Simulation summary

r2SCAN+rVV10 run on Ca5SnBr6 in C2/m, no. 12 (remark: the crystal is unstable) finished: energy to give off solid Br = 3.38 eV per Br atom